{"compound": "CoNi2InSb", "space_group": "#156", "method": "r²SCAN", "average volume per atom [A^3/atom]": 15.3}
{"compound": "LiCe2CuO2Te2", "space_group": "P-4m2", "method": "r²SCAN", "average volume per atom [A^3/atom]": 20.4}
{"compound": "Hf5In4Al", "space_group": "P4/mmm", "method": "r²SCAN", "average volume per atom [A^3/atom]": 20.8}
{"compound": "Mg2Zn3S4Te", "space_group": "#160", "system": "+0.75% biaxial strain in the (0001) plane", "method": "LDA", "average volume per atom [A^3/atom]": 22.2}
{"compound": "Y5Co19P12", "space_group": "P-62m", "method": "r²SCAN", "average volume per atom [A^3/atom]": 12.5}
{"compound": "ZrFe4Si2", "space_group": "#136", "method": "GGA-PBEsol", "average volume per atom [A^3/atom]": 12.3}
{"compound": "HfSbTe", "space_group": "#129", "method": "r²SCAN+D4", "average volume per atom [A^3/atom]": 24.9}
{"compound": "InGaAs2", "space_group": "R-3m", "method": "GGA-PBEsol", "average volume per atom [A^3/atom]": 20.6}
{"compound": "MgCo2O3", "space_group": "P-3m1", "method": "r²SCAN+U", "average volume per atom [A^3/atom]": 9.6}
{"compound": "Ta4Nb5", "space_group": "#164", "method": "HSE12s", "average volume per atom [A^3/atom]": 17.9}
{"compound": "CaAgF4", "space_group": "#88", "method": "r²SCAN", "average volume per atom [A^3/atom]": 13.6}
{"compound": "Cd3Se2S", "space_group": "#9", "method": "r²SCAN", "average volume per atom [A^3/atom]": 27.6}